DFT results

| Formula | Symmetry | System | Functional | Calculated bandgap [eV] |
|---|---|---|---|---|
| BaZnOSe | P63mc | - | HSE06 | 3.07 |
| ScRhAu2 | P4/mmm | +3% uniaxial strain along [110] | r2SCAN | 0.00 |
| stenonite (Sr₂Al(CO₃)F₅) | - | - | HSE06 | 7.57 |
| monoclinic PtTi₄S₈ | C2/m, No. 12 | - | HSE06 | 0.00 |
| rhombohedral NiMnTe₃ | R3̄, No. 148 | - | HSE06 | 0.00 |
| orthorhombic RuAs₃O₇ | C222₁, No. 20 | - | HSE06 | 0.00 |
| tetragonal Ni₂Zn₃ | P4/mmm, No. 123 | - | r2SCAN | 0.00 |
| orthorhombic KLaF₄ | Pnma, No. 62 | - | HSE06 | 9.36 |